orthorhombic Ru3TaTi (space group Cmcm) / PET-MAD-S 1.6 (machine-learned potential) / frequency of the lowest Γ-point optical mode (negative values denote imaginary frequencies): 93.49 cm⁻¹